DFT results

At the MACE-MPA-0 (machine-learned potential) level, Zn<sub>2</sub>Zr<sub>7</sub>HfMg<sub>2</sub> (I4mm) shows a unit cell volume (24 atoms) of 517.7 Å³ and a volume per atom of 21.57 Å³.
According to rVV10, Sn<sub>2</sub>S<sub>3</sub>Te (P3m1) has a conventional cell volume of 155.3 Å³ and a number of formula units Z of 1.